When Ba2Mg3 intermetallic (Fdd2) is calculated with r²SCAN (remark: metallic, and in good metals electrons carry most of the heat), the bulk modulus divided by modulus of rigidity is 2.75, the longitudinal elastic wave velocity (vl) is 3.04 km/s, the speed of sound (transverse waves) is 1.50 km/s, the vm is 1.69 km/s, the Debye characteristic temperature is 148 K and the minimum phonon thermal conductivity is 0.29 W/m-K.

When ordered CuIn0.5Al0.5Se2 (I-4) is calculated with r²SCAN, the bulk modulus divided by modulus of rigidity is 2.47, the longitudinal elastic wave velocity (vl) is 4.40 km/s, the speed of sound (transverse waves) is 2.25 km/s, the vm is 2.53 km/s, the Debye characteristic temperature is 264 K and the minimum phonon thermal conductivity is 0.61 W/m-K.

We ran r²SCAN on Si (P2_1/m) and found that its bulk modulus divided by modulus of rigidity is 1.46, its longitudinal elastic wave velocity (vl) is 8.83 km/s, its speed of sound (transverse waves) is 5.28 km/s, its vm is 5.84 km/s, its Debye characteristic temperature is 633 K and its minimum phonon thermal conductivity is 1.4 W/m-K. Experimentally, Si (Fd-3m) has a longitudinal speed of sound of 8.99 km/s (single crystal), a transverse speed of sound of 5.34 km/s and a Debye temperature of 630 K (approximate, rounded value).

We ran r²SCAN on zirconium arsenide (Zr3As2) (Pnma) (remark: metallic, and in good metals electrons carry most of the heat) and found that its bulk modulus divided by modulus of rigidity is 1.98, its longitudinal elastic wave velocity (vl) is 5.65 km/s, its speed of sound (transverse waves) is 3.11 km/s, its vm is 3.46 km/s, its Debye characteristic temperature is 378 K and its minimum phonon thermal conductivity is 0.89 W/m-K.

When ordered In0.5Ga0.5F3 (R-3) is calculated with r²SCAN, the bulk modulus divided by modulus of rigidity is 0.90, the longitudinal elastic wave velocity (vl) is 3.95 km/s, the speed of sound (transverse waves) is 2.65 km/s, the vm is 2.89 km/s, the Debye characteristic temperature is 366 K and the minimum phonon thermal conductivity is 0.93 W/m-K.

When NbCoPt2 (Pmmn) is calculated with r²SCAN (remark: metallic, and in good metals electrons carry most of the heat), the bulk modulus divided by modulus of rigidity is 2.38, the longitudinal elastic wave velocity (vl) is 4.98 km/s, the speed of sound (transverse waves) is 2.58 km/s, the vm is 2.89 km/s, the Debye characteristic temperature is 351 K and the minimum phonon thermal conductivity is 0.94 W/m-K.

We ran r²SCAN on yttrium aluminum silicide (Y3Al4Si6) (P-3m1) (remark: metallic, and in good metals electrons carry most of the heat) and found that its bulk modulus divided by modulus of rigidity is 1.91, its longitudinal elastic wave velocity (vl) is 6.41 km/s, its speed of sound (transverse waves) is 3.56 km/s, its vm is 3.96 km/s, its Debye characteristic temperature is 436 K and its minimum phonon thermal conductivity is 1.0 W/m-K.

We ran r²SCAN on calcium zirconium tungsten oxide (CaZrWO6) (P-31c) and found that its bulk modulus divided by modulus of rigidity is 2.07, its longitudinal elastic wave velocity (vl) is 5.66 km/s, its speed of sound (transverse waves) is 3.07 km/s, its vm is 3.42 km/s, its Debye characteristic temperature is 428 K and its minimum phonon thermal conductivity is 1.2 W/m-K.

We ran r²SCAN on NbNi5 (F-43m) (remark: metallic, and in good metals electrons carry most of the heat) and found that its bulk modulus divided by modulus of rigidity is 2.04, its longitudinal elastic wave velocity (vl) is 6.41 km/s, its speed of sound (transverse waves) is 3.49 km/s, its vm is 3.89 km/s, its Debye characteristic temperature is 512 K and its minimum phonon thermal conductivity is 1.5 W/m-K.

When Cu4AuGa intermetallic (Pmmn) is calculated with r²SCAN (remark: metallic, and in good metals electrons carry most of the heat), the bulk modulus divided by modulus of rigidity is 3.81, the longitudinal elastic wave velocity (vl) is 4.31 km/s, the speed of sound (transverse waves) is 1.90 km/s, the vm is 2.14 km/s, the Debye characteristic temperature is 271 K and the minimum phonon thermal conductivity is 0.81 W/m-K.

We ran r2SCAN+rVV10 on Ba6TeS4 (Cmcm) (remark: metallic, and in good metals electrons carry most of the heat) and found that its bulk modulus divided by modulus of rigidity is 2.05, its longitudinal elastic wave velocity (vl) is 3.65 km/s, its speed of sound (transverse waves) is 1.98 km/s, its vm is 2.21 km/s, its Debye characteristic temperature is 200 K and its minimum phonon thermal conductivity is 0.39 W/m-K.

We ran r2SCAN+rVV10 on gallium iridium selenide (GaIrSe3) (P2_1/m) and found that its bulk modulus divided by modulus of rigidity is 1.86, its longitudinal elastic wave velocity (vl) is 3.03 km/s, its speed of sound (transverse waves) is 1.69 km/s, its vm is 1.89 km/s, its Debye characteristic temperature is 198 K and its minimum phonon thermal conductivity is 0.44 W/m-K.

We ran r2SCAN+rVV10 on Sn4Sb3Te (Cmmm) (remark: metallic, and in good metals electrons carry most of the heat) and found that its bulk modulus divided by modulus of rigidity is 2.04, its longitudinal elastic wave velocity (vl) is 3.70 km/s, its speed of sound (transverse waves) is 2.02 km/s, its vm is 2.25 km/s, its Debye characteristic temperature is 218 K and its minimum phonon thermal conductivity is 0.46 W/m-K.

When LaMg2AuGa intermetallic (I4mm) is calculated with r²SCAN (remark: metallic, and in good metals electrons carry most of the heat), the bulk modulus divided by modulus of rigidity is 2.75, the longitudinal elastic wave velocity (vl) is 3.84 km/s, the speed of sound (transverse waves) is 1.90 km/s, the vm is 2.13 km/s, the Debye characteristic temperature is 223 K and the minimum phonon thermal conductivity is 0.52 W/m-K.

When sodium cobalt oxide (Na3CoO2) (P4_2/mnm) is calculated with r²SCAN, the bulk modulus divided by modulus of rigidity is 3.06, the longitudinal elastic wave velocity (vl) is 4.86 km/s, the speed of sound (transverse waves) is 2.32 km/s, the vm is 2.61 km/s, the Debye characteristic temperature is 304 K and the minimum phonon thermal conductivity is 0.81 W/m-K.

When platinum bismuth arsenide (PtBiAs) (P2_13) is calculated with r²SCAN (remark: metallic, and in good metals electrons carry most of the heat), the bulk modulus divided by modulus of rigidity is 2.04, the longitudinal elastic wave velocity (vl) is 3.97 km/s, the speed of sound (transverse waves) is 2.16 km/s, the vm is 2.41 km/s, the Debye characteristic temperature is 257 K and the minimum phonon thermal conductivity is 0.59 W/m-K.

When Ta2PtSe2S4 (C2/m) is calculated with r2SCAN+rVV10 (remark: metallic, and in good metals electrons carry most of the heat), the bulk modulus divided by modulus of rigidity is 1.83, the longitudinal elastic wave velocity (vl) is 3.21 km/s, the speed of sound (transverse waves) is 1.81 km/s, the vm is 2.01 km/s, the Debye characteristic temperature is 218 K and the minimum phonon thermal conductivity is 0.50 W/m-K.

When ZnBeSe2 (Cm) is calculated with r²SCAN, the bulk modulus divided by modulus of rigidity is 1.76, the longitudinal elastic wave velocity (vl) is 5.09 km/s, the speed of sound (transverse waves) is 2.89 km/s, the vm is 3.22 km/s, the Debye characteristic temperature is 354 K and the minimum phonon thermal conductivity is 0.83 W/m-K.

When calcium zinc oxide (Ca6Zn2O) (P2_1/c) is calculated with r²SCAN (remark: metallic, and in good metals electrons carry most of the heat), the bulk modulus divided by modulus of rigidity is 2.13, the longitudinal elastic wave velocity (vl) is 4.17 km/s, the speed of sound (transverse waves) is 2.24 km/s, the vm is 2.51 km/s, the Debye characteristic temperature is 247 K and the minimum phonon thermal conductivity is 0.53 W/m-K.

When Nb8O3(PO4)(P2O7)7 (P1) is calculated with r²SCAN, the bulk modulus divided by modulus of rigidity is 1.23, the longitudinal elastic wave velocity (vl) is 5.50 km/s, the speed of sound (transverse waves) is 3.43 km/s, the vm is 3.78 km/s, the Debye characteristic temperature is 472 K and the minimum phonon thermal conductivity is 1.2 W/m-K.

We ran r²SCAN on K2Ag2GeS4 (Fddd) and found that its bulk modulus divided by modulus of rigidity is 2.17, its longitudinal elastic wave velocity (vl) is 3.31 km/s, its speed of sound (transverse waves) is 1.77 km/s, its vm is 1.98 km/s, its Debye characteristic temperature is 201 K and its minimum phonon thermal conductivity is 0.45 W/m-K.

We ran r2SCAN+rVV10 on Ba6P3N (R-3) and found that its bulk modulus divided by modulus of rigidity is 3.05, its longitudinal elastic wave velocity (vl) is 3.06 km/s, its speed of sound (transverse waves) is 1.46 km/s, its vm is 1.64 km/s, its Debye characteristic temperature is 148 K and its minimum phonon thermal conductivity is 0.30 W/m-K.

We ran r²SCAN on FeSiB (C2/m) (remark: metallic, and in good metals electrons carry most of the heat) and found that its bulk modulus divided by modulus of rigidity is 1.36, its longitudinal elastic wave velocity (vl) is 8.95 km/s, its speed of sound (transverse waves) is 5.45 km/s, its vm is 6.02 km/s, its Debye characteristic temperature is 832 K and its minimum phonon thermal conductivity is 2.4 W/m-K.

We ran r²SCAN on Hf3Co2Cu intermetallic (P4/mmm) (remark: metallic, and in good metals electrons carry most of the heat) and found that its bulk modulus divided by modulus of rigidity is 2.01, its longitudinal elastic wave velocity (vl) is 4.43 km/s, its speed of sound (transverse waves) is 2.42 km/s, its vm is 2.70 km/s, its Debye characteristic temperature is 318 K and its minimum phonon thermal conductivity is 0.81 W/m-K.